CaB2TeO6 [R-3, no. 148]; r2SCAN; formation energy relative to the convex hull 116 meV/atom; energy of cohesion 5.65 eV atom⁻¹; density 4.02 g/cm3; formation enthalpy with spin-orbit coupling -2.260 eV atom⁻¹
europium cadmium antimonide (Eu11Cd6Sb12) [C2/m, no. 12]; r2SCAN+rVV10; net magnetic moment μ 2.65 μB/atom
MgZnO2 [P3m1], at 600 K; r2SCAN; phonon thermal conductivity along the a axis 5.1 W/(m K); LTC along the b-axis 5.1 W/(m K); phonon thermal conductivity parallel to c 3.8 W/(m K)
ordered Sn0.125Ge0.875Te [R3m, no. 160], at T = 300 K; r2SCAN+rVV10; lattice thermal conductivity 2.3 W/(m K); κ_lat without phonon-isotope scattering 2.4 W/(m K); polycrystalline lattice thermal conductivity (100 nm grain size) 1.9 W/(m K); phonon thermal diffusivity Dph 1.6 mm²/s; constant-volume heat capacity 1.45 MJ/(m³ K); heat-capacity-weighted mean anharmonic linewidth relative to frequency (%) 1.8
Sr3Fe2O5 [Immm]; r2SCAN+U; Pugh's ductility index (B/G) 1.78; longitudinal wave speed cL 6.04 km s⁻¹; sound velocity vT (shear mode) 3.43 km s⁻¹; Debye sound velocity vD 3.81 km s⁻¹; Debye temperature 465 K; glass limit of κ_lat 1.2 W/(m K)
LuPdP [Amm2]; r2SCAN+SOC; calculated VBM–CBM gap 0.00 eV
SrSO3 (strontium sulphite) [P21/m, no. 11]; r2SCAN; ω_max 1028 cm⁻¹; highest Γ-point LO phonon wavenumber 1028 cm⁻¹; arithmetic mean of the phonon frequencies 396 cm⁻¹; equivalent Debye temperature for the first phonon frequency moment 759 K; maximum phonon gap width Δω_max 251 cm⁻¹; ZPE 73.6 meV/atom
Sr6Sn2NS [Fm-3m, no. 225]; r2SCAN+rVV10; 3p orbital population per S atom (occupied states) 5.4; barycentre of the filled part of the S 3p band referenced to the Fermi energy -3.48 eV
tantalum aluminum carbide (Ta3Al2C) [P4132, no. 213], (1 1 1) surface, terminated by 3 Al, with 3 Ta beneath; r2SCAN; workfunction 4.39 eV
Ca4ZnGa2 [R-3m]; r2SCAN; interband contribution to ε2 at 0.5 eV 58; interband contribution to ε2 at 0.75 eV 40; interband contribution to ε2 at 1 eV 29; interband contribution to ε2 at 1.25 eV 21; interband contribution to ε2 at 1.5 eV 19; interband contribution to ε2 at 2 eV 10
sodium neptunium hafnium nitride (Na2NpHfN4) [P2/m, no. 10]; r2SCAN; effective mass of holes in a direction inclined at 15° to [10−1] 1.4 m_0; effective mass of holes in a direction inclined at 12° to [101] 3.3 m_0; effective hole mass parallel to b 4.2 m_0
Cs2TiClBr5 [I4mm, no. 107]; PBEsol; heat of formation -1.74 eV atom⁻¹
Zr6CSb [R-3, no. 148]; MACE-MPA-0 (machine-learned potential); lowest q = 0 optical phonon frequency ν_opt (minus sign if imaginary) 56.66 cm⁻¹
barium zinc indium germanide (Ba2Zn3In4Ge) [P-4m2, no. 115]; r2SCAN; CIELAB lightness L* 79; CIE a* 3; CIELAB b* -2; C* 3
SrB4O7 (strontium tetraborate) [Pmn21, no. 31], p-type carriers; HSE06 + SOC; thermopower S with 1e+18 carriers/cm³ at 300 K 755 μV/K; thermopower S with 1e+19 carriers/cm³ at 300 K 556 μV/K; thermopower S with 1e+20 carriers/cm³ at 300 K 358 μV/K; thermopower S with 1e+21 carriers/cm³ at 300 K 164 μV/K
ZrMnPt6 intermetallic [P4/mmm, no. 123]; r2SCAN (remark: the magnetic order is undecided); net magnetic moment μ 0.62 μB/atom
magnesium chromium iodide (Mg3CrI8) [C2/m, no. 12]; r2SCAN+U+rVV10; Cr atomic magnetic moment μ(Cr) 3.73 μB
thulium chromium germanide (TmCrGe) [P4/nmm, no. 129]; r2SCAN (remark: 4f moments left out); net magnetic moment μ 0.00 μB/atom
tantalum lead carbide (Ta7Pb2C6) [P-3m1, no. 164]; r2SCAN; volume 14.2 Å³ per atom
MgPd2Au8 [Immm]; r2SCAN; ρλ figure of merit along the worst transport axis 13.0 ×10⁻¹⁶ Ω m²
Y3Rh2Ir intermetallic [P4/mmm, no. 123]; r2SCAN; d ln μ/d ln V of the magnetic moment μ 4.34; bulk modulus (K) 123 GPa
Ni2MnAl [P4/mmm]; r2SCAN; magnitude of CQ(Mn) 18.1 MHz; highest nuclear quadrupole resonance frequency of manganese 5.43 MHz; EFG Vzz (Al) 0.96 ×10²¹ V/m²; aluminum electric field gradient (EFG) asymmetry parameter 0.00; magnitude of CQ(Al) 3.40 MHz; highest nuclear quadrupole resonance frequency of aluminum 1.02 MHz
Sc2RuZn4 [P4/nmm]; r2SCAN; N(EF) 0.12 per eV per atom
CuInSn intermetallic [F-43m, no. 216]; LDA; lowest q = 0 optical phonon frequency ν_opt (minus sign if imaginary) 125.9 cm⁻¹